Computed values

Formula & Space group & Functional & γ [mJ/(mol K²)] \\
\hline
tetragonal Pb2InLi2 & #139 & PBEsol with the coupling to phonons & 6.97 \\
hexagonal RaNa2 & #194 & PBEsol with the coupling to phonons & 5.02 \\
D022 Al3Hf & - & PBEsol with the coupling to phonons & 3.52 \\
SrPt3Al2 & P6/mmm & PBEsol with the coupling to phonons & 4.70 \\